Computed values

- InS6Sb3 in Cmc21: derived from HSE06, and from the study of self-trapping (r2SCAN+rVV10, with the carrier's self-interaction removed), with any spin-orbit correction calculated band gap, with any spin-orbit shift, less the depth of the self-trapped hole's level 1.30 eV